Formula; Method; Band center of the strongest IR absorption [cm^-1]; Intensity of the strongest infrared line [km/mol]; Infrared intensity sum [km/mol]; Wavenumber of the highest-lying longitudinal polar phonon [cm^-1]
spinel CdSc2Se4; r2SCAN+rVV10 and r2SCAN; 198; 2508; 3066; 302